DFT results

Task: estimate the DFT (r2SCAN) result for Pt2La7S2 [Imm2].
Answer: energy above hull 138 meV/atom, cohesive energy 5.33 eV/atom, density 7.54 g/cm³ and formation energy with spin-orbit coupling -1.252 eV/atom

Q: What does r2SCAN+rVV10 give for C4H14N12O2 [P21/c]?
A: The energy above hull is 245 meV/atom, the cohesive energy is 4.11 eV/atom and the density is 1.73 g/cm³.

Task: estimate the r2SCAN+rVV10 result for CrNaGeS3 [P2_1/m].
Answer: energy above hull 12 meV/atom, cohesive energy 3.97 eV/atom and density 3.40 g/cm³

Q: What does r2SCAN+U give for CuSmCaO3Cl [P4/nmm] (remark: 4f levels left out)?
A: The energy above hull is 0.0 meV/atom, the density is 5.48 g/cm³ and the net moment without 4f moments is 0.00 μB per formula unit.

Q: What does r2SCAN+rVV10 give for CsBr4 [P2_1/c]?
A: The energy above hull is 0.0 meV/atom, the cohesive energy is 2.24 eV/atom and the density is 4.17 g/cm³.

Q: What does r2SCAN+U give for RuCoBa2O6 [C2/m]?
A: The energy above hull is 0.0 meV/atom and the density is 6.60 g/cm³.

Q: What does r2SCAN+rVV10 give for C14H8ClCuN5O4 [Cc]?
A: The energy above hull is 501 meV/atom, the cohesive energy is 5.05 eV/atom and the density is 1.92 g/cm³.

Q: What does DFT (r2SCAN) give for TaThLa2O6Cl3 [Pm]?
A: The energy above hull is 0.0 meV/atom, the cohesive energy is 6.77 eV/atom, the density is 7.08 g/cm³ and the formation energy with spin-orbit coupling is -3.484 eV/atom.

Q: What does r2SCAN+rVV10 give for CsK2ScI6 [R3]?
A: The energy above hull is 74 meV/atom, the cohesive energy is 3.11 eV/atom, the density is 3.57 g/cm³ and the formation energy with spin-orbit coupling is -1.543 eV/atom.

Task: estimate the r2SCAN+U result for thortveitite-type manganese pyrovanadate.
Answer: energy above hull 0.0 meV/atom and density 3.84 g/cm³
In the lab, it shows a density of 3.8 g/cm³ (thortveitite type, X-ray).

Task: estimate the DFT (r2SCAN) result for Ni2Pd9Pt [P4/mmm].
Answer: energy above hull 34 meV/atom, cohesive energy 4.32 eV/atom and density 12.18 g/cm³

Task: estimate the DFT (r2SCAN) result for AlBaRbH6 [F-43m].
Answer: energy above hull 0.0 meV/atom, cohesive energy 2.71 eV/atom and density 3.28 g/cm³

Q: What does DFT (r2SCAN) give for TiLi2Cs2O4 [P-1]?
A: The energy above hull is 0.0 meV/atom, the cohesive energy is 4.71 eV/atom and the density is 4.24 g/cm³.

Task: estimate the r2SCAN+rVV10 result for Hg(NH2)Cl (ammoniated mercury) [Pmma].
Answer: energy above hull 124 meV/atom, cohesive energy 2.76 eV/atom, density 5.60 g/cm³ and formation energy with spin-orbit coupling -0.452 eV/atom
Measurements on Hg(NH2)Cl (Pmm2) find a density of 5.7 g/cm³ (powder, direct density measurement).

Q: What does DFT (r2SCAN) give for CaAl3AmO7 [P21]?
A: The energy above hull is 20 meV/atom, the cohesive energy is 6.22 eV/atom, the density is 5.14 g/cm³ and the formation energy with spin-orbit coupling is -3.311 eV/atom.

Q: What does DFT (r2SCAN) give for BaSc2F8 [C2]?
A: The energy above hull is 23 meV/atom, the cohesive energy is 5.80 eV/atom and the density is 3.85 g/cm³.

Q: What does r2SCAN+rVV10 give for C8H6O5Pb [P2_1/c]?
A: The energy above hull is 134 meV/atom, the cohesive energy is 5.26 eV/atom, the density is 3.18 g/cm³ and the formation energy with spin-orbit coupling is -0.590 eV/atom.

Task: estimate the r2SCAN+rVV10 result for SnZnRb2Br6 [R-3].
Answer: energy above hull 61 meV/atom, cohesive energy 2.90 eV/atom, density 4.29 g/cm³ and formation energy with spin-orbit coupling -1.328 eV/atom

Task: estimate the r2SCAN+U result for Ba2CuIrO6 [I4/mmm].
Answer: energy above hull 10 meV/atom, density 7.82 g/cm³ and formation energy with spin-orbit coupling -1.889 eV/atom

Q: What does DFT (r2SCAN) give for BaNi2S3 [Cmcm]?
A: The energy above hull is 66 meV/atom, the cohesive energy is 4.44 eV/atom and the density is 4.65 g/cm³.

Q: What does DFT (r2SCAN) give for KUSiO6H [P2_1]?
A: The energy above hull is 0.0 meV/atom, the cohesive energy is 5.80 eV/atom, the density is 4.48 g/cm³ and the formation energy with spin-orbit coupling is -2.776 eV/atom.

Task: estimate the DFT (r2SCAN) result for Na2Si2S5 [Cmcm].
Answer: energy above hull 0.0 meV/atom, cohesive energy 3.98 eV/atom and density 2.06 g/cm³
When Na2Si2S5 (orthorhombic) is measured, the density is 2.09 g/cm³ (experimental density).

Q: What does r2SCAN+rVV10 give for C16H13BrOS [Cc]?
A: The energy above hull is 190 meV/atom, the cohesive energy is 5.08 eV/atom and the density is 1.67 g/cm³.

Task: estimate the r2SCAN+rVV10 result for ZnTl2CsBr5 [I4/mcm].
Answer: energy above hull 0.0 meV/atom, cohesive energy 2.89 eV/atom, density 5.68 g/cm³ and formation energy with spin-orbit coupling -1.225 eV/atom

Q: What does r2SCAN+rVV10 give for C12H15BN2 [P2_1/m]?
A: The energy above hull is 222 meV/atom, the cohesive energy is 4.83 eV/atom and the density is 1.24 g/cm³.

Task: estimate the r2SCAN+U+rVV10 result for Sn2TiInCl8 [P-1].
Answer: energy above hull 74 meV/atom, density 3.34 g/cm³ and formation energy with spin-orbit coupling -1.298 eV/atom

Task: estimate the r2SCAN+U+rVV10 result for CoRbBr4 [I4_1/amd].
Answer: energy above hull 164 meV/atom and density 3.36 g/cm³

Task: estimate the DFT (r2SCAN) result for huntite-type erbium aluminum borate (remark: 4f levels left out).
Answer: energy above hull 0.0 meV/atom and density 4.50 g/cm³

Task: estimate the DFT (r2SCAN) result for RuTiBaO6 [P312].
Answer: energy above hull 62 meV/atom, cohesive energy 5.62 eV/atom and density 4.79 g/cm³

Q: What does DFT (r2SCAN) give for Na2S2O3 (sodium thiosulfate) [P2_1/c]?
A: The energy above hull is 44 meV/atom, the cohesive energy is 3.95 eV/atom and the density is 2.41 g/cm³.
In experiments on it, the density is 2.345 g/cm³.

Task: estimate the r2SCAN+rVV10 result for U3NaCs3S8 [R-3m].
Answer: energy above hull 19 meV/atom, cohesive energy 4.80 eV/atom, density 5.02 g/cm³ and formation energy with spin-orbit coupling -1.725 eV/atom

Task: estimate the r2SCAN+rVV10 result for Li2BaHfCl8 [C2/m].
Answer: energy above hull 93 meV/atom, cohesive energy 4.19 eV/atom, density 3.23 g/cm³ and formation energy with spin-orbit coupling -2.299 eV/atom